DFT results

DFT-r2SCAN run on CsCl-type KH finished: unit cell volume (Z = 1) = 38.12 Å³